{"formula": "SnSe2O6", "sg": "P21/c", "case": "-1.2% biaxial strain in the (100) plane", "xc": "DFT-HSE06", "lowest ω_opt(Γ) (< 0 if imaginary) [1/cm]": 32.63}
{"formula": "tetragonal intermetallic NbWMo₂", "sg": "P4/mmm, tetragonal", "case": "neutral vacancy on the niobium sublattice, 32-atom cell, chemical potentials of the pure elements", "xc": "DFT-HSE06", "remark": "doubtful: it includes the strain energy of another functional's geometry", "ΔEf [eV]": 5.48}
{"formula": "wurtzite zinc oxide", "case": "aluminum substituting for zinc next to nitrogen substituting for oxygen", "xc": "DFT-HSE06", "association energy for Fermi energy at mid-gap (energy cost of separating the pair) [eV]": 0.57, "association energy for Fermi energy at the conduction band edge (energy cost of separating the pair) [eV]": 0.70, "association energy for neutral defects (energy cost of separating the pair) [eV]": 1.84}
{"formula": "orthorhombic HfTa₃C₄ (hafnium tantalum carbide)", "sg": "Cmmm, orthorhombic", "xc": "r2SCAN-L", "formation energy per atom [eV atom⁻¹]": -0.82}
{"formula": "orthorhombic BaCaZnAs₂ (barium calcium zinc arsenide)", "sg": "Cmc2₁, orthorhombic", "xc": "r2SCAN+rVV10 and r2SCAN", "stiffness matrix element C11 [GPa]": 110, "stiffness matrix element C12 [GPa]": 39.8, "stiffness matrix element C13 [GPa]": 25.5, "stiffness matrix element C22 [GPa]": 93.4, "stiffness matrix element C23 [GPa]": 30.4, "stiffness matrix element C33 [GPa]": 66.5}
{"formula": "WBe12", "sg": "I4/mmm", "xc": "DFT-r2SCAN", "unscreened Drude plasma energy [eV]": 4.16, "smallest eigenvalue of the unscreened plasma frequency tensor [eV]": 3.68, "energy of the lowest plasmon mode [eV]": 20.61, "plasmonic figure of merit −ε′/ε″ at 633 nm": 0.40, "solar energy absorption of an opaque layer [%]": 43, "fraction of daylight transmitted by a 10-nm-thick film [%]": 37}
{"formula": "3R-MoSe2", "sg": "R3m", "case": "interstitial H", "xc": "r2SCAN+rVV10 with HSE06 band edges", "zero-phonon energy for hole capture at a centre of charge 0 [eV]": 1.00, "lattice relaxation energy for hole capture by the 0 charge state [eV]": 0.06, "luminescence band maximum for radiative capture of a hole by the defect with charge 0 [eV]": 0.93, "emission linewidth at 300 K for hole capture by the 0 charge state [eV]": 0.14}
{"formula": "In₀.₁₄₂₉Ga₀.₁₄₂₉Zn₀.₁₄₂₉O₀.₅₇₁₄ glass", "case": "sodium substituting for zinc, site-averaged", "xc": "DFT-HSE06", "remark": "this method failed its lab check; a learned potential made the glass", "trap level Et − Ev (0/-) [eV]": 0.84, "trap depth Ec − Et (0/-) [eV]": 1.85}
{"formula": "monoclinic Cu₂HgGeSe₂S₂", "sg": "C2, monoclinic", "case": "vacancy on the germanium sublattice", "xc": "r2SCAN with HSE06 band edges", "trap level Et − Ev (2+/0) [eV]": 0.27, "trap depth Ec − Et (2+/0) [eV]": 0.49}
{"formula": "monoclinic Ba₃Ta₂Se₉ (barium tantalum selenide)", "sg": "P2₁/c, monoclinic", "xc": "PBE+D3", "formation energy per atom [eV atom⁻¹]": -1.30}
{"formula": "LaMgAu2Zn", "sg": "I-4m2", "xc": "DFT-r2SCAN", "La 5d partial density of states at the Fermi level per eV per La atom": 1.07, "La 4f partial density of states at the Fermi level per eV per La atom": 0.14, "Au 5d partial density of states at the Fermi level per eV per Au atom": 0.065, "Zn 3d partial density of states at the Fermi level per eV per Zn atom": 0.006}
{"formula": "ZnGa4Al7", "sg": "P-3m1", "xc": "DFT-r2SCAN", "CIE L*": 97, "CIELAB red-green coordinate a*": 0.00, "CIELAB yellow-blue coordinate b*": 0.00, "C*ab": 1}
{"formula": "tetragonal SrCaSe₂ (strontium calcium selenide)", "sg": "P4/nmm, tetragonal", "case": "native selenium interstitial, in the growth environment that most promotes this defect", "xc": "r2SCAN+rVV10 with HSE06 band edges", "formation energy with the Fermi level at midgap [eV]": 1.35}
{"formula": "orthorhombic BaYAgTe₂Se", "sg": "Cmcm, orthorhombic", "xc": "r2SCAN+rVV10", "remark": "without LO-TO splitting", "top zone-centre optical mode [1/cm]": 171}
{"formula": "cubic dicobalt arsenide", "sg": "Fm3̄m, cubic", "xc": "DFT-r2SCAN", "volume-normalised absorption cross-section of a small spherical particle in water over 400–700 nm [μm²/μm³]": 18, "volume-normalised absorption cross-section of a small spherical particle in water over 700–1350 nm [μm²/μm³]": 5.7}
{"formula": "Ti2PoO6", "sg": "Pbcn", "case": "gap: HSE06, wavelength: 589, thickness: 500", "xc": "DFT-r2SCAN", "computed Kane energy EP of the lowest direct interband transition [eV]": 0.03}
{"formula": "Pd4BiAs2", "sg": "P42/mnm", "xc": "DFT-r2SCAN", "formation energy per atom [eV atom⁻¹]": -0.25}
{"formula": "monoclinic CsRb₅Cl₆ (cesium rubidium chloride)", "sg": "C2/m, monoclinic", "xc": "r2SCAN+rVV10 shifted to the HSE06 gap", "long-wavelength index of refraction": 1.55, "ε_inf": 2.40, "n(589 nm)": 1.57, "long-wavelength birefringence": 0.000, "Δn at 589 nm": 0.000, "reciprocal dispersive power": 50}
{"formula": "monoclinic Rb₂H₂Te", "sg": "C2/c, monoclinic", "xc": "r2SCAN + spin-orbit coupling", "spin-orbit-induced spin splitting in the valence band [meV]": 0.00, "coefficient α of the SOC-induced valence-band spin splitting [eV Å]": 0.00, "CB spin splitting [meV]": 0.00, "coefficient α of the linear-in-k spin splitting in the conduction band [eV Å]": 0.00}
{"formula": "defect chalcopyrite HgIn₂Te₄", "xc": "r2SCAN and r2SCAN+rVV10", "remark": "signs depend on the cell's orientation", "ionic contribution to the Pockels coefficient r41 [pm/V]": -1.69, "ionic contribution to the Pockels coefficient r63 [pm/V]": -0.75, "ionic contribution to the Pockels coefficient r51 [pm/V]": 0.19, "ionic contribution to the Pockels coefficient r13 [pm/V]": 0.01}
{"formula": "tetragonal LaFe₂Ga₂C (lanthanum iron gallium carbide)", "sg": "P4/mmm, tetragonal", "xc": "r2SCAN + spin-orbit coupling", "orbital moment of Fe for c-axis magnetisation [μ_B]": 0.029, "orbital moment of C for c-axis magnetisation [μ_B]": -0.004, "m_orb(Fe) for M ∥ a [μ_B]": 0.057, "m_orb(Ga) for M ∥ a [μ_B]": 0.000, "m_orb(C) for M ∥ a [μ_B]": 0.000}
{"formula": "tetragonal intermetallic Pd₁₂AlSn₃", "sg": "P4/mmm, tetragonal", "xc": "DFT-r2SCAN", "CIE L*": 85, "CIELAB red-green coordinate a*": -1, "CIELAB yellow-blue coordinate b*": 2, "C*ab": 3}
{"formula": "Sc8Ni2Rh", "sg": "C2/m", "xc": "DFT-r2SCAN", "plasma frequency [eV]": 1.80, "rms Fermi velocity ⟨v_F²⟩^(1/2) [×10⁵ m/s]": 1.72, "ρλ [×10⁻¹⁶ Ω m²]": 28.3, "ħω_p,min [eV]": 1.36, "largest intraband plasma frequency [eV]": 2.25, "ρ0λ along the best axis [×10⁻¹⁶ Ω m²]": 18.5}
{"formula": "Ni(111) coating on ZrSi(210) (FeB type)", "xc": "r2SCAN+rVV10", "equilibrium interfacial distance d0 [Å]": 1.68}